Simulation summary

r2SCAN+rVV10 and r2SCAN predicts that Ba₂Ca₂SbAsO in #107 has a k²_max (thickness-shear mode) of 0.6 %, a largest effective e31 of a substrate-clamped film of 0.26 C m⁻² and an energy harvesting figure of merit in the optimum orientation of 0.4 GPa. r2SCAN+rVV10 and r2SCAN predicts that MgSnAsP in #9 has a k²_max (thickness-shear mode) of 0.4 %, a largest effective e31 of a substrate-clamped film of 0.15 C m⁻² and an energy harvesting figure of merit in the optimum orientation of 0.2 GPa. r2SCAN+rVV10 and HSE06 predicts that Mg₃MnTe₄ in #31 has a k²_max (thickness-shear mode) of 2.2 %, a largest effective e31 of a substrate-clamped film of 0.22 C m⁻² and an energy harvesting figure of merit in the optimum orientation of 0.7 GPa. r2SCAN+rVV10 and r2SCAN predicts that ordered W₀.₅Mo₀.₅Te₁.₅Se₀.₅ in #156 has a k²_max (thickness-shear mode) of 0.0 %, a largest effective e31 of a substrate-clamped film of 0.02 C m⁻² and an energy harvesting figure of merit in the optimum orientation of 0 GPa. DFT (r2SCAN) gives Mg2InTaO6 in R3 a k²_max (thickness-shear mode) of 5.5 %, a largest effective e31 of a substrate-clamped film of 0.96 C m⁻² and an energy harvesting figure of merit in the optimum orientation of 6.9 GPa. r2SCAN+rVV10 and r2SCAN predicts that ordered MgTe₀.₇₅S₀.₂₅ in #31 has a k²_max (thickness-shear mode) of 4.3 %, a largest effective e31 of a substrate-clamped film of 0.32 C m⁻² and an energy harvesting figure of merit in the optimum orientation of 1.5 GPa. DFT (r2SCAN) gives Ba₄Ti₃O₁₀ in #42 a k²_max (thickness-shear mode) of 59.0 %, a largest effective e31 of a substrate-clamped film of 4.79 C m⁻² and an energy harvesting figure of merit in the optimum orientation of 35.4 GPa. r2SCAN+rVV10 and r2SCAN gives Zn₂In₂S₅ in #160 a k²_max (thickness-shear mode) of 3.5 %, a largest effective e31 of a substrate-clamped film of 0.26 C m⁻² and an energy harvesting figure of merit in the optimum orientation of 0.5 GPa.